DFT results

Q: What does rVV10 give for rutile-type chromium(IV) oxide?
A: The net moment per formula unit is 2.00 μB.

Task: estimate the r2SCAN+rVV10 result for kesterite Cu2GeTe4Zn.
Answer: net magnetic moment 0.00 μB per formula unit

Task: estimate the r2SCAN meta-GGA result for monoclinic Hf5N4OZr in Cm.
Answer: magnetic moment 0.00 μB per formula unit

Q: What does r2SCAN meta-GGA give for cubic AlCCr3 in Pm-3m?
A: The total magnetic moment per formula unit is 6.99 μB.